{"formula": "ErAu on Ga2AsSb(001)", "xc": "r²SCAN with HSE06 band edges", "remark": "this method failed its lab check; 4f levels left out", "electron barrier [eV]": -0.12, "hole barrier [eV]": 0.53}
{"formula": "Sc2Sb", "sg": "P4/nmm", "case": "antimony-121 Mössbauer spectra", "xc": "r²SCAN", "isomer shift against InSb (Sb) [mm/s]": 2.06, "quadrupole coupling (Sb) [mm/s]": 0.16, "field gradient Vzz (Sb) [×10²¹ V/m²]": -0.37, "field gradient's asymmetry (Sb)": 0.00}
{"formula": "NiMnSe2", "sg": "P4/mmm", "xc": "r²SCAN+rVV10", "formation energy [eV/atom]": -0.6}
{"formula": "Hf4GaSn2N2", "sg": "P-6m2", "xc": "r²SCAN", "formation energy [eV/atom]": -1.0}
{"formula": "Zr3SeS5", "sg": "R3", "xc": "HSE06+D3", "theoretical band gap [eV]": 1.7}
{"formula": "V2O3", "sg": "P-1", "xc": "r²SCAN+U", "electron density of states mass [m_e]": 17, "effective density of conduction states at 300 K [per cm³]": 1.8e+21, "distance to the next conduction band of its spin [eV]": 0.07, "hole mass [m_e]": 5.9, "hole density of states mass [m_e]": 8.1, "effective density of valence states at 300 K [per cm³]": 5.8e+20}
{"formula": "Sc3IrZn8", "sg": "R3m", "xc": "r²SCAN", "mean interband ε2 from 800 to 2500 nm": 41}
{"formula": "In2Se(10-10) surface", "sg": "P-3m1", "xc": "r²SCAN+rVV10", "surface energy [J/m2]": 0.4}